crystal & space group & system & theory & remark & result & experimental value \\
\hline
rhombohedral Sb$_4$TeSe$_2$ & R3m, No. 160 & - & r2SCAN+D4 & - & net magnetic moment μ 0.00 μB per atom & - \\
monoclinic ordered Cd$_{0.5}$Zn$_{0.5}$SiO$_3$ & P2$_1$/c, No. 14 & - & r2SCAN meta-GGA & - & net magnetic moment μ 0.00 μB per atom & - \\
monoclinic HfTaO$_3$(BO$_3$) & P2$_1$, No. 4 & - & DFT (PBE) & - & ρ$_{calc}$ 7.23 g/cm³; energy relative to competing phases 83 meV/atom; cohesive energy (E$_{coh}$) 7.24 eV per atom & - \\
Sb4SeTe5 & P2/m & sheet, 3 layers & PBE+D3(BJ) & doubtful & cleavage energy E$_{cl}$ 0.42 J/m2 & - \\
HfNiGe & P63mc & - & r2SCAN meta-GGA & - & G 93 GPa; E-modulus 233 GPa & - \\
monoclinic titanium selenide TiSe$_3$ & P2$_1$/m, No. 11 & - & vdW-DF-cx & - & E$_{exf}$ 26.1 meV Å⁻² & - \\
triclinic Cs$_4$Br$_3$F$_2$ & P$\bar{1}$, No. 2 & - & r2SCAN meta-GGA & - & minimum plasma frequency over polarization directions 0.01 eV; flat-surface solar absorptance 77 %; plasmonic figure of merit −ε′/ε″ at 633 nm 0.00; reflectance at 633 nm 22 %; visible light transmission (VLT) at 10 nm film thickness 96 % & - \\
In2NP & P3m1 & - & revTPSS & - & calculated band-gap energy 0.00 eV & - \\
antifluorite Li$_2$Te & - & - & DFT (PBEsol) & - & unit cell dimension a 6.453 Å; ρ$_{calc}$ 3.497 g/cm³; mean NN distance 2.794 Å; minimum first-shell coordination distance d$_{min}$ of Te 2.794 Å; maximum distance from Te to its first-shell neighbors 2.794 Å & a = 6.517 Å (antifluorite), density = 3.39 g/cm³ (fluorite, X-ray) \\
rhombohedral lead tin telluride PbSnTe$_2$ & R$\bar{3}$m, No. 166 & - & r2SCAN+rVV10 & - & formation energy per atom -0.38 eV per atom & - \\
rhombohedral yttrium gold oxide YAuO$_2$ & R$\bar{3}$m, No. 166 & temperature: 300, grain: 20, mass of: Au, mass: 63.5 & Boltzmann equation in r2SCAN, with Au's mass set to 63.5 & - & off-diagonal share of the phonon thermal conductivity at room temperature from r2SCAN Boltzmann transport with one atomic species assigned a different mass 3 %; four-phonon contribution to the total scattering rate of heat-carrying phonons at room temperature with one element's mass modified (BTE, r2SCAN) 24 %; mean free path above which phonons carry half of the heat at room temperature (Boltzmann transport equation, r²SCAN, altered mass for one element) 12.3 nm; mean phonon thermal conductivity κ$_{ph}$ for 20 nm grains at room temperature from the Boltzmann transport equation with r2SCAN force constants and an altered mass for one atomic species 2.98 W m⁻¹ K⁻¹ & - \\
rhombohedral magnesium gallium fluoride MgGaF$_3$ & R3m, No. 160 & - & HSE06 hybrid DFT & - & calculated smallest direct gap 4.91 eV & - \\